Computed values

At the r²SCAN+rVV10 with HSE06 band edges level, the ε-GaSe (0001)/rhombohedral MgAl$_2$Se$_4$ (0001) interface shows an E$_v$(GaSe) - E$_v$(MgAl$_2$Se$_4$) of -0.0679 eV and an E$_c$(GaSe) - E$_c$(MgAl$_2$Se$_4$) of -0.246 eV.
At the r²SCAN+rVV10 with HSE06 band edges level, the cubic SnTe (110)/tetragonal SnO$_2$ (110) interface, fit 2 shows an E$_v$(SnTe) - E$_v$(SnO$_2$) of 3.46 eV and an E$_c$(SnTe) - E$_c$(SnO$_2$) of 0.859 eV.
According to r²SCAN+rVV10 with HSE06 band edges, the rhombohedral KNdS$_2$ (10$\bar{1}$4)/cubic CuBr (110) interface (remark: 4f levels left out) has an E$_v$(KNdS$_2$) - E$_v$(CuBr) of -0.649 eV and an E$_c$(KNdS$_2$) - E$_c$(CuBr) of 0.236 eV.
At the r²SCAN+rVV10 with HSE06 band edges level, F-43m GaN(110) on Ia-3 La2O3(110) shows an E$_v$(GaN) - E$_v$(La$_2$O$_3$) of 0.92 eV and an E$_c$(GaN) - E$_c$(La$_2$O$_3$) of -0.99 eV. As measured, the interface of GaN with La2O3 has a valence band offset of 1.9 eV (GaN's edge is the higher, MBE film, XPS) and a conduction band offset of 1.47 eV (La2O3's edge is the higher, film, MBE La2O3, XPS).
At the r²SCAN+rVV10 with HSE06 band edges level, the rhombohedral InSe (0001)/B3 BeTe (111)B interface shows an E$_v$(InSe) - E$_v$(BeTe) of -1.04 eV and an E$_c$(InSe) - E$_c$(BeTe) of -2.30 eV.
At the r²SCAN+rVV10 with HSE06 band edges level, P21/m HfSe3(10-1) on P-4m2 AlInAs2(100) [zincblende (110)] shows an E$_v$(HfSe$_3$) - E$_v$(AlInAs$_2$) of 1.24 eV and an E$_c$(HfSe$_3$) - E$_c$(AlInAs$_2$) of 0.666 eV.
At the r²SCAN+rVV10 with HSE06 band edges level, the hexagonal MoS$_2$ (0001)/trigonal SrMg$_2$Bi$_2$ (0001) interface shows an E$_v$(MoS$_2$) - E$_v$(SrMg$_2$Bi$_2$) of -1.63 eV and an E$_c$(MoS$_2$) - E$_c$(SrMg$_2$Bi$_2$) of -0.749 eV.
According to r²SCAN+rVV10 with HSE06 band edges, the cubic GaN (110)/monoclinic ZnAs$_2$ (010) interface has an E$_v$(GaN) - E$_v$(ZnAs$_2$) of -1.83 eV and an E$_c$(GaN) - E$_c$(ZnAs$_2$) of 0.29 eV.
According to r²SCAN+rVV10 with HSE06 band edges, R-3m Ba3Nb2O8(0001) on Imma Zn2SnO4(101) [spinel (111)] has an E$_v$(Ba$_3$Nb$_2$O$_8$) - E$_v$(Zn$_2$SnO$_4$) of -1.57 eV and an E$_c$(Ba$_3$Nb$_2$O$_8$) - E$_c$(Zn$_2$SnO$_4$) of 1.80 eV.
According to r²SCAN+rVV10 with HSE06 band edges, the tetragonal FeGa$_3$ (001)/cubic CdS (110) interface, fit 2 has an E$_v$(FeGa$_3$) - E$_v$(CdS) of 1.42 eV and an E$_c$(FeGa$_3$) - E$_c$(CdS) of 0.232 eV.
According to r²SCAN+rVV10 with HSE06 band edges, P42/mnm GeO2(100) on P42/mnm SnO2(110) has an E$_v$(GeO$_2$) - E$_v$(SnO$_2$) of 0.128 eV and an E$_c$(GeO$_2$) - E$_c$(SnO$_2$) of 1.03 eV.
According to r²SCAN+rVV10 with HSE06 band edges, P4/nmm BaHBr(001) on P42/mnm TiO2(100) has an E$_v$(BaHBr) - E$_v$(TiO$_2$) of 1.76 eV and an E$_c$(BaHBr) - E$_c$(TiO$_2$) of 2.46 eV.
According to r²SCAN+rVV10 with HSE06 band edges, Pm-3m SrMnO3(110) on P42/mnm TiO2(100) has an E$_v$(SrMnO$_3$) - E$_v$(TiO$_2$) of 0.191 eV and an E$_c$(SrMnO$_3$) - E$_c$(TiO$_2$) of -1.23 eV.
At the r²SCAN+rVV10 with HSE06 band edges level, the rhombohedral IrF$_3$ (10$\bar{1}$4)/tetragonal BaTiO$_3$ (110) interface shows an E$_v$(IrF$_3$) - E$_v$(BaTiO$_3$) of 1.36 eV and an E$_c$(IrF$_3$) - E$_c$(BaTiO$_3$) of 1.31 eV.
According to r²SCAN+rVV10 with HSE06 band edges, Pnma NdBO3(011) on C2/m Ga2O3(100) (remark: 4f levels left out) has an E$_v$(NdBO$_3$) - E$_v$(Ga$_2$O$_3$) of 0.850 eV and an E$_c$(NdBO$_3$) - E$_c$(Ga$_2$O$_3$) of 3.11 eV.
According to r²SCAN+rVV10 with HSE06 band edges, the orthorhombic AlInN$_2$ (100) [wurtzite (11-20)]/monoclinic V$_2$Se$_9$ (110) interface has an E$_v$(AlInN$_2$) - E$_v$(V$_2$Se$_9$) of -1.35 eV and an E$_c$(AlInN$_2$) - E$_c$(V$_2$Se$_9$) of -0.368 eV.
At the r²SCAN+rVV10 with HSE06 band edges level, the cubic Sc$_4$C$_3$ (110)/triclinic In$_4$Sn$_3$O$_{12}$ (001) interface shows an E$_v$(Sc$_4$C$_3$) - E$_v$(In$_4$Sn$_3$O$_{12}$) of 3.38 eV and an E$_c$(Sc$_4$C$_3$) - E$_c$(In$_4$Sn$_3$O$_{12}$) of 1.57 eV.
According to r²SCAN+rVV10 with HSE06 band edges, the cubic InAs (110)/orthorhombic GeS (100) interface has an E$_v$(InAs) - E$_v$(GeS) of 0.0124 eV and an E$_c$(InAs) - E$_c$(GeS) of -1.39 eV.
At the r²SCAN+rVV10 with HSE06 band edges level, the cubic Si (100)/cation-ordered rock-salt Li$_3$NbO$_4$ (100) interface shows an E$_v$(Si) - E$_v$(Li$_3$NbO$_4$) of 4.19 eV and an E$_c$(Si) - E$_c$(Li$_3$NbO$_4$) of -0.18 eV.
At the r²SCAN+rVV10 with HSE06 band edges level, the SiO$_2$ (110) [I$\bar{4}$2d]/monoclinic Ta$_2$O$_5$ (111) interface shows an E$_v$(SiO$_2$) - E$_v$(Ta$_2$O$_5$) of -0.975 eV and an E$_c$(SiO$_2$) - E$_c$(Ta$_2$O$_5$) of 2.17 eV. Measurements on the interface of SiO2 with Ta2O5 find a conduction band offset of 3.1 eV (in size, film).
According to r²SCAN+rVV10, P-4m2 AlInAs2(001) [zincblende (100)] on F-43m InAs(100), fit 4 (remark: not checked against measurements) has an E$_v$(AlInAs$_2$) - E$_v$(InAs) of -0.19 eV and an E$_c$(AlInAs$_2$) - E$_c$(InAs) of 0.91 eV.
According to r²SCAN+rVV10 with HSE06 band edges, the orthorhombic Ag$_2$SiO$_3$ (001)/cubic Si (110) interface has an E$_v$(Ag$_2$SiO$_3$) - E$_v$(Si) of -0.980 eV and an E$_c$(Ag$_2$SiO$_3$) - E$_c$(Si) of -0.0764 eV.
At the r²SCAN+rVV10 with HSE06 band edges level, the cubic SrO (100)/monoclinic SrGeO$_3$ (100) interface, fit 2 shows an E$_v$(SrO) - E$_v$(SrGeO$_3$) of 2.33 eV and an E$_c$(SrO) - E$_c$(SrGeO$_3$) of 1.84 eV.
At the r²SCAN+rVV10 with HSE06 band edges level, the tetragonal MgF$_2$ (101)/hexagonal MoSe$_2$ (0001) interface shows an E$_v$(MgF$_2$) - E$_v$(MoSe$_2$) of -5.22 eV and an E$_c$(MgF$_2$) - E$_c$(MoSe$_2$) of 3.01 eV.